Al3BP4 [P-43m, no. 215] by LAK → volume of the conventional unit cell (Z = 1) 146.9 Å³, volume per atom 18.36 Å³
Au2As [Fm-3m, no. 225] by DFT-PBEsol → unit cell volume (12 atoms) 236.4 Å³
SbTe2 [P21/m, no. 11] by r2SCAN+D4 → cell volume V 426.5 Å³, number of atoms in the cell 12
PtSnS2Se2 [P3m1, no. 156] by rVV10 → volume of the conventional unit cell 136.6 Å³, number of atoms in the cell 6
AgCuBa2 [R3m, no. 160] by DFT-HSE06 → unit-cell volume (hexagonal axes, 12 atoms) 483.3 Å³, volume per atom 40.28 Å³
BiInO2 [P63/mmc, no. 194] by DFT-PBE → volume of the conventional unit cell (Z = 2) 158.0 Å³
Ag2CuN [C2/m, no. 12] by DFT-PBEsol → volume of the conventional unit cell (16 atoms) 211.3 Å³
ordered Sn0.5Si0.5C [P3m1, no. 156] by PET-OMat-S (machine-learned potential) → cell volume (8 atoms) 107.2 Å³
LiCuIn2O4 [P-3m1] by DFT-r2SCAN → cell volume (Z = 1) 97.76 Å³
AgAs2 [P21/c, no. 14] by PET-OMat-S (machine-learned potential) → cell volume V (12 atoms) 282.6 Å³
Fe7Co [P-6m2] by MACE-MPA-0 (machine-learned potential) → cell volume 88.55 Å³, number of atoms in the cell 8
HfOHI [R-3m, no. 166] by r2SCAN+D3(BJ) → unit cell volume (hexagonal axes, 24 atoms) 376.3 Å³
HfAg2I6 [R-3, no. 148] by rVV10 → volume of the conventional unit cell (hexagonal axes, 27 atoms) 955.4 Å³, volume per atom 35.39 Å³
NiCo2RuSi8 [Cm, no. 8] by GFN1-xTB (tight binding) → unit-cell volume 352.8 Å³, number of formula units Z 2, volume per atom 14.70 Å³
CdSnAsP [I212121] by SevenNet-0 (machine-learned potential) → volume of the unit cell 441.0 Å³, number of atoms in the cell 16
InTi2N [C2/m, no. 12] by DFT (LDA) → conventional cell volume 109.7 Å³, number of formula units Z 2
Fe4TmBaO7 [C2, no. 5] by r2SCAN+U → unit cell volume 352.6 Å³, number of formula units Z 2, volume per atom 13.56 Å³
HfZnN2 [R-3m, no. 166] by DFT-PBEsol → unit cell volume (hexagonal axes, Z = 3) 162.6 Å³
Cr3Ag2SeS5Te [P3, no. 143] by MACE-MPA-0 (machine-learned potential) → cell volume V 216.2 Å³, number of atoms in the cell 12, volume per atom 18.01 Å³
NbAl3O6 [P1, no. 1] by DFT-r2SCAN → cell volume (60 atoms) 591.0 Å³
SnCdPtPd [Cmcm, no. 63] by DFT-PBEsol → volume of the conventional unit cell (Z = 4) 283.4 Å³, volume per atom 17.71 Å³
Mn7O8 [Fm-3m, no. 225] by PBE+U → volume of the unit cell (Z = 4) 711.6 Å³
HfZrSb [I4/mmm] by DFT-r2SCAN → unit cell volume 267.2 Å³, number of formula units Z 4
ZrHf2S [P-6m2, no. 187] by DFT-r2SCAN → unit cell volume 82.04 Å³, number of formula units Z 1, volume per atom 20.51 Å³
BaAg2PbS4 [I222] by DFT-r2SCAN → volume of the conventional unit cell 416.5 Å³, number of atoms in the cell 16, volume per atom 26.03 Å³
Os2ZrSc [Fm-3m, no. 225] by DFT-r2SCAN → cell volume V (16 atoms) 270.9 Å³
ZrHf4N6 [C2/m, no. 12] by DFT-r2SCAN → conventional cell volume (Z = 2) 274.1 Å³
STAS (TaAl3Sr3Si2O14) by DFT-HSE06 → cell volume V (Z = 1) 294.6 Å³
AlBiO3 [R-3c, no. 167] by DFT (LDA) → unit cell volume (hexagonal axes, 30 atoms) 314.4 Å³, volume per atom 10.48 Å³
Al6AgCo3Pt2 [P-3m1, no. 164] by PET-OMat-S (machine-learned potential) → unit cell volume 161.9 Å³, number of atoms in the cell 12
Ir3As2P4 [P21/c] by DFT-r2SCAN → cell volume V 577.4 Å³, number of atoms in the cell 36
Mg3Au4Zr2 [P-3m1, no. 164] by DFT-r2SCAN → cell volume V 172.0 Å³, number of atoms in the cell 9